| formula | functional | remark | result |
|---|---|---|---|
| monoclinic ScAl3N4(010) [wurtzite (11-20)] covered by hexagonal Ti(0001) | r2SCAN+rVV10 | this method failed a lab check: work of separation | work of separation 3.06 J/m^2 |
| hexagonal La(0001) covered by tetragonal Hf3Te2(001) | r2SCAN+rVV10 | - | work of separation 1.37 J/m^2; shortest distance across the interface 3.16 Å; interfacial contact potential 0.70 eV |